According to r²SCAN+U, EuMg2OsH8 (No. 164) has a mean-field ordering temperature of 3.5 K, a θ_CW of 3.5 K, an energy span of the magnon dispersion of 0.46 meV and an exchange constant A of 0.02 pJ/m. According to DFT (r2SCAN), Ba6Te5 (No. 12) has a mean-field ordering temperature of 12 K, a θ_CW of 12 K and an energy span of the magnon dispersion of 61 meV. According to r²SCAN+U, Sr2Ni(BO3)2 (C2/m) has a mean-field ordering temperature of 30 K, a θ_CW of -28 K, an energy span of the magnon dispersion of 8.1 meV and a highest magnon speed of 5.7 km s⁻¹. At the DFT (r2SCAN) level, NaSrCrH6 (No. 216) shows a mean-field ordering temperature of 8.7 K, a θ_CW of -26 K, an energy span of the magnon dispersion of 3.0 meV, a highest magnon speed of 1.7 km s⁻¹ and a minimum spin-wave velocity of 0.08 km s⁻¹.